[PBEsol, with the gap widened to HSE06's] CaMg₂Sb₂ (calcium magnesium antimonide) in P3̄m1: electronic part of the relative permittivity after widening the bandgap to that of HSE06 = 9.6, static permittivity ε_s (HSE06-corrected band gap) = 16.8
[SG4] intermetallic MgY₂ in Cmcm, (001) face, t_film = 10.8 Å: work function Φ = 3.4 eV
[r2SCAN] Na₂Pb₃HfS₆ (sodium lead hafnium sulfide) in C2/m: ΔE_hull = 34 meV/atom, atomisation energy per atom = 4.05 eV atom⁻¹, mass density = 6.01 g/cm3, formation energy per atom including spin-orbit coupling = -1.096 eV atom⁻¹
[r2SCAN+SOC] CoAs₂ (cobalt arsenide) in Pnnm (remark: The undoped crystal's own electrons and holes change the coefficient by 10 μV/K or more up to 10²¹ per cm³ at 300 K, up to 10²¹ at 600 K and up to 10²¹ at 900 K, and the second set's often at heavier doping and lower temperature too. Those values, of which some even have their sign reversed, hang on the overlap, and on giving electrons and holes the same relaxation time. r2SCAN can close a real gap. HSE06 gives these bands no gap): relaxation-time-normalized electrical conductivity of the undoped crystal at room temperature = 200 ×10¹⁸ per Ω m s, relaxation-time-normalized electrical conductivity of the undoped crystal at 600 K = 200 ×10¹⁸ per Ω m s, relaxation-time-normalized electrical conductivity of the undoped crystal at 900 K = 200 ×10¹⁸ per Ω m s
[r2SCAN] intermetallic Zr₃Ga₂ in P4/mbm: antiferromagnetic-to-paramagnetic transition temperature = 344 K, molecular-field ordering temperature = 406 K, θ_CW = 36 K, bandwidth of spin-wave excitations = 189 meV, smallest spin wave velocity = 44 km s⁻¹
[MACE-MPA-0 (machine-learned potential)] Sr₃PtGa₃Ge₂ (strontium platinum gallium germanide) in P6̄2m (remark: without LO-TO splitting): ω_max(Γ) = 161 cm^-1
[r2SCAN] ZrPtAl in P-62m, -2% uniaxial strain along [1-100]: atomic volume = 18 Å³ per atom
[r2SCAN] intermetallic VCoGa in P6₃/mmc: avg. Bader charge (V) = 0.86 e, avg. Bader charge (Co) = -0.62 e, avg. Bader charge (Ga) = -0.24 e
[r2SCAN] Na₂NpMoO₆ (sodium neptunium molybdenum oxide) in P2₁/c: magnetic moment = 0.0 μB per atom
[PBEsol on HSE06 bands+SOC] Sc₂O₂S in P3̄m1, +3% biaxial strain parallel to (0001): directionally averaged electron mobility at room temperature = 50.49 cm²/(V s), μ_n (∥ strain plane, avg., 300 K) = 54.53 cm²/(V s), μ_e at room temperature (⊥ strained plane) = 42.42 cm²/(V s)
[r2SCAN and HSE06] AgS2O7 in P-1: max. polar LO freq. = 1350 cm^-1
[r2SCAN+U] Y₂CuFeO₆ (yttrium copper iron oxide) in P2₁/c: stiffness matrix element C46 = 0.3 GPa